cubic RhCd [P2_13] / PET-OMat-S (machine-learned potential) / unit cell volume (Z = 4) 140.2 Å³ / volume per atom 17.53 Å³